Calculated properties

compound  symmetry  method  result
hexagonal Mg4Nb2S9  P6_3/m, #176  TM  volume of the unit cell (30 atoms) 607.2 Å³
Ba3Al2F12  P-4m2  DFT (r2SCAN)  unit-cell volume (Z = 1) 265.7 Å³; volume per atom 15.63 Å³
monoclinic In2Ga2NAs3  Cm, #8  SG4  volume of the unit cell (16 atoms) 346.1 Å³
rhombohedral In4C4PH12F13  R3m, #160  DFT (r2SCAN)  cell volume (hexagonal axes, Z = 3) 1111 Å³